Computed values

PBEsol run on Mn₆Ge₂P (No. 189), non-spin-polarized finished: energy relative to the ferromagnetic start = 199.6 meV per Mn atom